At the r2SCAN+rVV10 level, K₂Ag₂TeSe₄ in C2/m shows an interband absorption edge of 1.04 eV, a solar absorptivity of the opaque material of 62 %, a daylight transmittance of a 10 nm film of 27 %, a spectral width of the hyperbolic regime of 0.00 eV and an interband ε_2 averaged over 800–2500 nm of 1.4.
At the r²SCAN level, YScCS in R3m shows an interband absorption edge of 0.51 eV, a solar absorptivity of the opaque material of 65 %, a daylight transmittance of a 10 nm film of 41 %, a spectral width of the hyperbolic regime of 0.00 eV and an interband ε_2 averaged over 800–2500 nm of 6.0.
At the r²SCAN level, Ca₂GaSnN in P2₁/m shows an interband absorption edge of 1.09 eV, a solar absorptivity of the opaque material of 61 %, a daylight transmittance of a 10 nm film of 37 %, a spectral width of the hyperbolic regime of 0.04 eV and an interband ε_2 averaged over 800–2500 nm of 4.7.
At the r2SCAN+rVV10 level, Ag3Bi3SnSe8 in R-3m shows an interband absorption edge of 0.86 eV, a solar absorptivity of the opaque material of 51 %, a daylight transmittance of a 10 nm film of 14 %, a spectral width of the hyperbolic regime of 0.00 eV and an interband ε_2 averaged over 800–2500 nm of 3.6.
According to r²SCAN, Ca₃RuC₄ in C2/m has an interband absorption edge of 0.64 eV, a solar absorptivity of the opaque material of 58 %, a spectral width of the hyperbolic regime of 0.00 eV and an interband ε_2 averaged over 800–2500 nm of 11.